Compound  Space group  System  Functional  Remark  Result  lab value
ordered Mg0.25Zn0.75Se0.75Te0.25  R3m  -  r2SCAN meta-GGA  -  atomic volume 25.1 Å^3/atom  -
MgYAu2 intermetallic  P4/mmm  (1 1 0) facet, 9.6 Å thin film  HSE12s  -  theoretical band-gap energy 0.00 eV  -
Ba2YCu2CoO7  Pmmm  -  r2SCAN+U  -  number of 3d electrons per cobalt atom in filled states 7.1; Co 3d-band center vs. VBM (occupied states) -3.76 eV; number of 2p electrons per oxygen atom in filled states 5.2; O 2p-band center vs. VBM (occupied states) -2.54 eV  -
AlB2-type LuB2  -  -  r2SCAN meta-GGA  -  Young's modulus of elasticity 415 GPa; Poisson's coefficient ν 0.12; D_calc 9.79 g/cm³; bulk modulus −V(∂P/∂V) 183 GPa; elastic anisotropy index Aᵁ 0.04; Pugh's ratio B/G 0.99  density = 9.76 g/cm³ (AlB2 type, calculated from lattice constants)
Ca2GaSn intermetallic  Amm2  interstitial hydrogen  r2SCAN meta-GGA  -  binding energy of an extra hydrogen atom to the host lattice 0.25 eV; relaxation volume of one H interstitial 0.7 Å3; net cell magnetic moment change ΔM for one added H atom 0.00 μB  -
Ca2AsI (10-14) on top of La2SiO5 (010)  -  -  r2SCAN+rVV10 with HSE06 band edges  -  VBM of Ca2AsI relative to La2SiO5 3.00 eV; CBM of Ca2AsI relative to La2SiO5 -1.14 eV  -
Zr3Zn3Al2 intermetallic  Cmcm  -  r2SCAN meta-GGA  -  bare Drude plasma energy 2.40 eV; minimum unscreened ħω_p over polarizations 2.11 eV; energy of the lowest plasmon mode 15.23 eV; −ε1/ε2 at 633 nm 0.13; solar absorptance at zero transmittance 45 %; luminous transmittance of a 10 nm thick film 31 %  -
TaPd2Cu  I4/mmm  -  PET-OMAD-S (machine-learned potential)  -  arithmetic mean of the Voigt and Reuss shear moduli 72.64 GPa; E_Hill 194.3 GPa; single-crystal elastic constant C11 243.9 GPa; single-crystal elastic constant C12 184.8 GPa; single-crystal elastic constant C13 160.4 GPa; single-crystal elastic constant C33 295.8 GPa  -
YCoGa2  Cmmm  -  r2SCAN meta-GGA  -  Y-4d N(EF) per eV per Y atom 0.53; Co-3d N(EF) per eV per Co atom 0.67; Ga-4s N(EF) per eV per Ga atom 0.009; Ga-4p N(EF) per eV per Ga atom 0.31  -
copper cadmium aluminum sulfide (CuCd2AlS4)  I-4  -  r2SCAN+D4  without LO-TO splitting  highest Γ-point phonon frequency 442 cm-1  -
LaYRhGa  Amm2  -  r2SCAN meta-GGA  -  ωp 3.51 eV; Fermi-surface rms average of vF 3.88 ×10⁵ m/s; figure of merit ρ0λ 16.9 ×10⁻¹⁶ Ω m²; lowest plasma frequency ωp 2.79 eV; maximum Drude plasma frequency 4.16 eV; best-axis ρλ 12.5 ×10⁻¹⁶ Ω m²  -
rock-salt InAs  Fm-3m  -  r2SCAN meta-GGA  -  bare Drude plasma energy 6.75 eV; energy of the lowest plasmon mode 1.43 eV; energy width of the transparent range above the plasmon 0.00 eV; solar absorptance at zero transmittance 38 %; luminous transmittance of a 10 nm thick film 12 %; average interband contribution to Im(ε) in the 800–2500 nm range 2.9  -
Tl3Tb2BiSe6  C2/m  -  r2SCAN+rVV10  4f levels left out  hull distance 2 meV/atom; D_calc 7.71 g/cm³; DFT+SOC formation energy -1.187 eV atom⁻¹  -
magnesium zinc molybdenum nitride (Mg2ZnMoN4)  I-42m  (1 1 2) facet, 3 N termination above Mg2ZnMo, from the bulk band edges  HSE06 hybrid DFT  -  E_vac − E_VBM 6.90 eV  -
strontium scandium aluminum oxide (Sr2ScAlO5)  Ima2  temp. 600 K  r2SCAN meta-GGA  -  phonon frequency at 50% of cumulative κ_lat (grain size 100 nm) 118 cm-1; phonon frequency at 90% of cumulative κ_lat (grain size 100 nm) 527 cm-1  -
LiScBi2O6  R3  -  SevenNet-0 (machine-learned potential)  -  atomic volume 14.0 Å^3/atom  -
Ag2GeTe2S  Cmc21  -  r2SCAN meta-GGA  -  lattice parameter along the a axis 13.21 Å; b lattice parameter 7.403 Å; unit cell dimension c 6.861 Å; D_calc 5.698 g/cm³; mean NN distance 2.471 Å; shortest bond length from Ge to its first coordination sphere 2.317 Å  -
ordered Sr0.5Ca0.5PdSn2(1 0 0)  Amm2  half a layer of Sn termination above CaPd  r2SCAN meta-GGA  -  WF 3.92 eV  -
iron bromide (FeBr3)  R-3  -  r2SCAN+U+rVV10 and HSE06  -  max. polar LO freq. 269 cm-1  -
CsMnF4·2H2O  C2/c  -  r2SCAN+U  -  shortest O–H distance 0.98 Å; shortest H–F distance 1.65 Å; shortest Mn–F distance 1.86 Å; shortest Cs–F distance 3.03 Å  -
ZrNb8 intermetallic  I4/mmm  -  r2SCAN meta-GGA  -  logarithmic average phonon frequency ω_log in r2SCAN 11.5 meV; λL (clean limit, r2SCAN) 54 nm; clean-limit coherence length (r2SCAN) 9 nm; relative width of the superconducting gap distribution on the Fermi surface (r2SCAN functional) 20 %; r2SCAN product λ⟨ω²⟩ of EPC constant and mean square phonon frequency 374 meV²  -
TlCa5Co2(SeO3)8  P2/c  -  r2SCAN+U  -  shear modulus G 11 GPa; Young's modulus of elasticity 32 GPa  -
tantalum chromium iron carbide (Ta6Cr3Fe3C2)  Imm2  -  r2SCAN meta-GGA  -  Ta-5d N(EF) per eV per Ta atom 0.36; Cr-3d N(EF) per eV per Cr atom 0.56; Fe-3d N(EF) per eV per Fe atom 0.27; C-2p N(EF) per eV per C atom 0.048  -
calcium copper arsenide (CaCuAs)  P63/mmc  missing copper atom, at the defect's most favorable μ limit  r2SCAN with HSE06 band edges  Its formation energy is below zero at every Fermi level, so either the crystal takes up this defect in bulk, or a competing phase that would limit it isn't listed  E_f(q = 0, EF = E_VBM) -0.26 eV; E_f(q = -1, EF = E_VBM) -0.25 eV  -
cobalt gallium rhodium oxide (CoGaRhO4)  P4122  -  r2SCAN+U  -  formation energy -1.55 eV atom⁻¹  -
Rb2CeNp2S6  C2/m  -  r2SCAN+rVV10  -  μ0M 0.28 T  -
CdBi2 intermetallic  Pnnm  -  r2SCAN+rVV10  -  Cd-4d N(EF) per eV per Cd atom 0.018; Bi-6s N(EF) per eV per Bi atom 0.033; Bi-6p N(EF) per eV per Bi atom 0.57  -
GaSb (110)/SrTiO3 (110) stack, lattice match 2  -  -  r2SCAN+rVV10  -  work of separation 0.600 J m-2; shortest interatomic distance across the interface 1.88 Å; interface dipole 0.314 eV  -
iron gallium iodide (FeGaI6)  Cm  -  HSE06+D3  -  lattice parameter along the a axis 13.65 Å; b lattice parameter 8.475 Å; unit cell dimension c 7.807 Å; D_calc 3.896 g/cm³; mean NN distance 2.527 Å; cell angle beta (conventional cell) 123.2 degrees  -
ordered Zr0.5Ti0.5CuGe2  P4mm  -  r2SCAN meta-GGA  -  formation energy -0.42 eV atom⁻¹  -
HfNb3 intermetallic  Fm-3m  -  r2SCAN meta-GGA  -  formation energy 0.08 eV atom⁻¹  -
ordered Zn3Ga5.5Al1.5Ge3N13  P3  carbon replacing nitrogen  the study of a defect (r2SCAN, against HSE06's band edges)  -  ΔEf of the defect at midgap under optimal growth conditions for its formation 2.26 eV  -